r²SCAN+rVV10 predicts that Ni5 Pd1 Te12 (space group C2/m, #12) has an E_hull of 13 meV per atom, a cohesive energy E_c of 3.53 eV atom⁻¹, a DOS at E_F of 0.46 per eV per atom, an unenhanced Sommerfeld coefficient γ of 19.4 mJ/(mol K²), a crystal density of 7.52 g/cm3 and a formation energy with SOC of -0.250 eV atom⁻¹.
a learned potential, harmonic, on a structure that the potential relaxed and DFT didn't predicts that Gd2TiO5 (space group Pnma) has an upper-to-lower edge frequency ratio of the lowest phonon band gap (machine-learning potential, 1 if no gap) of 1.09, a vibrational zero-point energy calculated with a machine learning force field of 63.9 meV per atom and a S_vib (298 K, MLIP) of 162.4 J/(mol K).
r²SCAN gives Ca1 Nb1 O7 Si2 (space group C2, #5) a vibrational entropy S_vib at T = 50 K of 9 J/(mol K), a vibrational entropy S_vib at T = 100 K of 38 J/(mol K), a vibrational entropy S_vib at T = 200 K of 111 J/(mol K), a vibrational entropy S_vib at T = 298 K of 176 J/(mol K), a vibrational entropy S_vib at T = 600 K of 327 J/(mol K) and a vibrational entropy S_vib at T = 1000 K of 456 J/(mol K).
PBEsol+DMFT gives Mg3 Nb2 (space group R-3m, #166) a linear specific heat coefficient γ of 10.985 mJ/(mol K²).
r²SCAN predicts that Cu1 Mg1 Se4 Zn2 (space group I-42m, #121) has a C_V,m at 50 K of 67.2 J/(mol K), a C_V,m at 100 K of 131.2 J/(mol K), a C_V,m at 200 K of 176.8 J/(mol K), a C_V,m at 298 K of 188.8 J/(mol K), a C_V,m at 600 K of 196.8 J/(mol K) and a C_V,m at 1000 K of 198.4 J/(mol K).
r²SCAN gives Ag1 Cu5 P1 (space group P4/mmm, #123) an E_hull of 82 meV per atom, a cohesive energy E_c of 3.65 eV atom⁻¹, a DOS at E_F of 0.33 per eV per atom, an unenhanced Sommerfeld coefficient γ of 5.39 mJ/(mol K²) and a crystal density of 8.21 g/cm3.
r²SCAN, quasi-harmonic to first order, at constant pressure, with the electrons' part, if any gives Hg1 Na1 O4 P1 (space group Cmcm, #63) a constant-pressure heat capacity C_p at 300 K computed with the r2SCAN functional of 129.5 J/(mol K).
r²SCAN predicts that Nd1 O12 P4 Rb1 (space group C2/c, #15) has a vibrational entropy S_vib at T = 50 K of 34 J/(mol K), a vibrational entropy S_vib at T = 100 K of 101 J/(mol K), a vibrational entropy S_vib at T = 200 K of 225 J/(mol K), a vibrational entropy S_vib at T = 298 K of 328 J/(mol K), a vibrational entropy S_vib at T = 600 K of 565 J/(mol K) and a vibrational entropy S_vib at T = 1000 K of 772 J/(mol K).
r²SCAN predicts that Sc9Mg3O2 (space group P-3m1) has an E_hull of 36 meV per atom, a cohesive energy E_c of 4.28 eV atom⁻¹, a DOS at E_F of 0.83 per eV per atom, an unenhanced Sommerfeld coefficient γ of 27.3 mJ/(mol K²) and a crystal density of 3.04 g/cm3.
r²SCAN predicts that PtGe13Si17P (space group Pm) has an E_hull of 50 meV per atom, a cohesive energy E_c of 4.35 eV atom⁻¹, a DOS at E_F of 0.07 per eV per atom, an unenhanced Sommerfeld coefficient γ of 4.8 mJ/(mol K²), a crystal density of 4.08 g/cm3 and a formation energy with SOC of -0.013 eV atom⁻¹.
r²SCAN+rVV10, harmonic, at constant volume predicts that Mo2 O8 Sn1 (space group C2/m, #12) has a constant-volume heat capacity at 298 K (r2SCAN, harmonic approximation) of 200 J/(mol K).
r²SCAN predicts that Zr2NiAl3 (space group R-3m) has an E_hull of 8 meV per atom, a cohesive energy E_c of 5.10 eV atom⁻¹, a DOS at E_F of 0.27 per eV per atom, an unenhanced Sommerfeld coefficient γ of 3.78 mJ/(mol K²) and a crystal density of 5.37 g/cm3.
r²SCAN gives Bi1 Cl1 Mn1 S2 (space group Pnma, #62) a C_V,m at 50 K of 41.5 J/(mol K), a C_V,m at 100 K of 80.5 J/(mol K), a C_V,m at 200 K of 109.5 J/(mol K), a C_V,m at 298 K of 117.0 J/(mol K), a C_V,m at 600 K of 123.0 J/(mol K) and a C_V,m at 1000 K of 124.0 J/(mol K).
PBEsol+DMFT predicts that Cu2 Pd1 Te6 (space group P-31m, #162) has a linear specific heat coefficient γ of 10.611 mJ/(mol K²).
r²SCAN gives Cu3 Ga4 Ge1 Sr2 (space group P-4m2, #115) an E_hull of 81 meV per atom, a cohesive energy E_c of 3.40 eV atom⁻¹, a DOS at E_F of 0.38 per eV per atom, an unenhanced Sommerfeld coefficient γ of 9.0 mJ/(mol K²) and a crystal density of 6.24 g/cm3.
r²SCAN predicts that Y2AgZn16 (space group R3m) has an E_hull of 0.0 meV per atom, a cohesive energy E_c of 2.10 eV atom⁻¹, a DOS at E_F of 0.27 per eV per atom, an unenhanced Sommerfeld coefficient γ of 12.0 mJ/(mol K²) and a crystal density of 7.45 g/cm3.
r²SCAN+U gives Ce4CBr4Cl (space group C2/m) an E_hull of 5 meV per atom, a DOS at E_F of 0.28 per eV per atom, an unenhanced Sommerfeld coefficient γ of 6.5 mJ/(mol K²) and a crystal density of 5.31 g/cm3.
r²SCAN gives Al1 Nb5 W4 (space group P4/mmm, #123) an E_hull of 62 meV per atom, a cohesive energy E_c of 6.85 eV atom⁻¹, a DOS at E_F of 0.43 per eV per atom, an unenhanced Sommerfeld coefficient γ of 10.1 mJ/(mol K²), a crystal density of 12.1 g/cm3 and a formation energy with SOC of -0.073 eV atom⁻¹.
r²SCAN, harmonic predicts that Be1 Cu2 Ge1 Se4 (space group I-4, #82) has an ω_upper/ω_lower of the lowest phonon gap (r2SCAN, 1 if none) of 1.22, a zero-point energy E_ZP from r2SCAN phonons of 35.8 meV per atom and a vibrational contribution to the entropy at 298 K using the r²SCAN functional of 261.6 J/(mol K).
r²SCAN+U predicts that Ba2 Ca1 Cu1 F14 Mn2 (space group C2/c, #15) has a C_V,m at 50 K of 96 J/(mol K), a C_V,m at 100 K of 228 J/(mol K), a C_V,m at 200 K of 370 J/(mol K), a C_V,m at 298 K of 428 J/(mol K), a C_V,m at 600 K of 478 J/(mol K) and a C_V,m at 1000 K of 492 J/(mol K).
r²SCAN predicts that Ge2 Pd1 Rh1 Y1 (space group P4/nmm, #129) has an E_hull of 24 meV per atom, a cohesive energy E_c of 5.16 eV atom⁻¹, a DOS at E_F of 0.36 per eV per atom, an unenhanced Sommerfeld coefficient γ of 4.30 mJ/(mol K²) and a crystal density of 8.24 g/cm3.
r²SCAN predicts that Chevrel phase NpMo6Se8 (space group R-3) has an E_hull of 0.0 meV per atom, a cohesive energy E_c of 4.71 eV atom⁻¹, a DOS at E_F of 0.55 per eV per atom, an unenhanced Sommerfeld coefficient γ of 19.5 mJ/(mol K²), a crystal density of 7.66 g/cm3 and a formation energy with SOC of -0.806 eV atom⁻¹.
r²SCAN, quasi-harmonic to first order, at constant pressure, with the electrons' part, if any predicts that C1 Mg1 Ni3 (space group Pm-3m, #221) has a constant-pressure heat capacity C_p at 300 K computed with the r2SCAN functional of 109.5 J/(mol K).
r²SCAN predicts that Ag1 Au2 Sb1 (space group Pmc21, #26) has an E_hull of 101 meV per atom, a cohesive energy E_c of 3.03 eV atom⁻¹, a DOS at E_F of 0.33 per eV per atom, an unenhanced Sommerfeld coefficient γ of 3.12 mJ/(mol K²), a crystal density of 12.94 g/cm3 and a formation energy with SOC of 0.038 eV atom⁻¹.
When Ti3Al (P63/mmc) is measured, the linear thermal expansion coefficient is 12 10⁻⁶/K (296 to 1273 K). r²SCAN gives L12 Ti3Al (space group Pm-3m, #221) a frequency of the lowest Γ-point optical mode (negative values denote imaginary frequencies) of 222.1 cm-1, a coefficient of linear expansion at 300 K averaged over the three principal axes of 8.820 ppm/K, a Grüneisen coefficient at a temperature of 300 K of 1.331, a C_p(300 K) of 94.40 J/(mol K) and a S(298.15 K) of 106.56 J/(mol K).
r²SCAN+rVV10 predicts that Cl5 In2 Pr1 (space group Pnma, #62) has a vibrational entropy S_vib at T = 50 K of 72.0 J/(mol K), a vibrational entropy S_vib at T = 100 K of 160.8 J/(mol K), a vibrational entropy S_vib at T = 200 K of 280.8 J/(mol K), a vibrational entropy S_vib at T = 298 K of 356.8 J/(mol K), a vibrational entropy S_vib at T = 600 K of 493.6 J/(mol K) and a vibrational entropy S_vib at T = 1000 K of 595.2 J/(mol K).
PBEsol+DMFT gives Te2 V1 (space group P-6m2, #187) (+2% (0001) biaxial strain, out-of-plane dimension fixed) a linear specific heat coefficient γ of 22.566 mJ/(mol K²).
r²SCAN predicts that Co5 Li1 S8 (space group F-43m, #216) has an E_hull of 25 meV per atom, a cohesive energy E_c of 4.09 eV atom⁻¹, a DOS at E_F of 0.37 per eV per atom, an unenhanced Sommerfeld coefficient γ of 12.3 mJ/(mol K²) and a crystal density of 4.32 g/cm3.
r²SCAN predicts that CuS2O7 (space group P-1) has a C_V,m at 50 K of 33 J/(mol K), a C_V,m at 100 K of 72 J/(mol K), a C_V,m at 200 K of 124 J/(mol K), a C_V,m at 298 K of 159 J/(mol K), a C_V,m at 600 K of 211 J/(mol K) and a C_V,m at 1000 K of 233 J/(mol K).
PBEsol+DMFT gives a 2D sheet of Te3 V1 (space group P21/m, #11) (number of layers: 1) a linear specific heat coefficient γ of 24.088 mJ/(mol K²).
r²SCAN+rVV10 predicts that As2 Cl2 Hg6 I1 (space group P-1, #2) has an E_hull of 86 meV per atom, a cohesive energy E_c of 1.59 eV atom⁻¹, a DOS at E_F of 0.07 per eV per atom, an unenhanced Sommerfeld coefficient γ of 1.6 mJ/(mol K²), a crystal density of 8.20 g/cm3 and a formation energy with SOC of -0.250 eV atom⁻¹.
r²SCAN gives In2 Ti1 (space group Cmmm, #65) an E_hull of 88 meV per atom, a cohesive energy E_c of 3.33 eV atom⁻¹, a DOS at E_F of 0.45 per eV per atom, an unenhanced Sommerfeld coefficient γ of 3.18 mJ/(mol K²) and a crystal density of 7.59 g/cm3.